Calculated properties

Calculations on Pt3HgGa2 (P6/mmm) with r²SCAN yield an intrinsic resistivity at 300 K of 11.8 μΩ·cm. With r²SCAN, we obtain for BaRhH3 (Pm-3m) (remark: the magnetic order is undecided) a magnetic moment of 0.03 Bohr magnetons per atom. With LDA, we obtain for Sn4SSeTe2 (C2/m) (using the Ge4SSeTe2 cell parameters) a mean nearest-neighbour distance of 2.748 Å and a ⟨dNN⟩ (Sn site, 6-fold coordination) of 2.816 Å. With an independent-particle absorption spectrum (r2SCAN+rVV10, shifted to HSE06's gap), we obtain for Nb3Se5Br7 (P21/m) a Δn at 589 nm of 0.273, a refractive index at 589 nm of 2.82 and a computed offset of the absorption edge above Eg of 0.58 eV. With r²SCAN, we obtain for Ta3C2P (P63/mmc) a formation energy from the elements of -0.74 eV/atom. Calculations on antifluorite sodium telluride(110) (7.8 Å thick) with LDA yield a surface electron affinity of 3.03 eV. Calculations on PtAg2 (P-3m1) (using the PtCu2 cell parameters) with PBEsol yield an ab-plane electron-phonon resistivity at room temperature of 1.385 μΩ·cm, a 300 K lattice-scattering resistivity along c of 1.278 μΩ·cm, an e-ph coupling constant of 0.098 and an electron mean free path at room temperature of 70.64 nm. Calculations on Mg3NF3 (Pm-3m) (biaxial ε∥ = +1.2%, (111) plane) with PBEsol yield a lowest Γ-point phonon frequency excluding acoustic modes (imaginary reported as negative) of 187.0 cm⁻¹, a direction-averaged lattice contribution to the thermal conductivity at room temperature of 15.44 W/m·K, a κ_lat ⊥ c at room temperature of 15.24 W/m·K, a κph ∥ c at room temperature of 15.83 W/m·K and a mean phonon thermal conductivity κph at room temperature, excluding phonon-isotope scattering of 15.78 W/m·K. Calculations on Al2NP (R-3m) with PBEsol yield an intrinsic resistivity at 300 K of 26.9 μΩ·cm. With r2SCAN+rVV10, we obtain for Na2PbBi (Fm-3m) a lowest principal plasma energy of 7.18 eV, a solar absorption efficiency of a flat surface of 12 %, a localized surface plasmon resonance quality factor −ε1/ε2 at 800 nm of 2.12 and a plasma frequency anisotropy ωp,mid/ωp,max along the principal axes of 1. Calculations on ytterbium telluride (F-43m) with r2SCAN+rVV10 yield a magnetic moment of 0.00 Bohr magnetons per atom. With r²SCAN, we obtain for H at an interstitial site in half-Heusler NbRuSb a binding energy of a single interstitial H atom of -1.23 eV, a relaxation volume of one H interstitial of 3.0 Å^3 and a change in total cell magnetisation on addition of one hydrogen atom of 0.00 μ_B.